First-principles data

Formula & Space group & Case & Theory & Remark & Surface energy [J/m²] \\
\hline
(102)-oriented GaZn2AgS4 surface & I-42m & - & DFT-r2SCAN & - & 0.50 \\
Ag2HgGeTe4 & I-4 & (123) surface & r2SCAN+rVV10 & may be polar & 0.43 \\
(101)-oriented AgBaSF surface & P4/nmm & outermost layer S, subsurface AgF & DFT-r2SCAN & - & 0.61 \\
(001)-oriented N2H8K10LiZn6RhF28 surface & P1 & - & r2SCAN+rVV10 & - & 0.33 \\
(110)-oriented NbTiSi4 surface & C2/m & 10.2-Å-thick slab & r2SCAN+D3(BJ) & - & 2.19 \\
(20-1)-oriented B4C surface & Cm & - & r2SCAN+rVV10 & may be polar & 3.14 \\
(011)-oriented In14Ge6TeS28 surface & P-1 & - & DFT-r2SCAN & - & 0.20 \\
(110)-oriented Pt5Co3 surface & P4/mmm & 5.7-Å-thick slab & MACE-MPA-0 (machine-learned potential) & - & 2.07 \\
(010)-oriented Sc6GeTe5 surface & C2/m & 12.2-Å-thick slab & HSEsol & doubtful: it includes the strain energy of another functional's geometry & 0.71 \\
(10-11)-oriented Cu2Pt3Pd surface & P-3m1 & outermost layer a half-occupied layer of Pt, subsurface PdCu2 & DFT-r2SCAN & - & 2.02 \\
(13-1)-oriented C14H8AgN5 surface & C2/c & outermost layer NH, subsurface H, H, NH and 2 H & r2SCAN+rVV10 & - & 0.18 \\
(11-20)-oriented AlInPSb surface & P3m1 & 8.5-Å-thick slab & PBEsol+D3(BJ) & doubtful: it includes the strain energy of another functional's geometry & 0.70 \\
(010)-oriented InCuY4 surface & P21/m & 13.9-Å-thick slab & DFT (LDA) & doubtful: it includes the strain energy of another functional's geometry & 1.36 \\
(110)-oriented Ta2YN4 surface & Cmcm & - & DFT-r2SCAN & - & 1.71 \\
(100)-oriented Pt2CaSi2 surface & P4/nmm & outermost layer Pt2CaSi2, subsurface Pt2CaSi2 & DFT-r2SCAN & - & 1.09 \\
(10-11)-oriented Pt3Y7 surface & P63mc & - & DFT-r2SCAN & - & 1.11 \\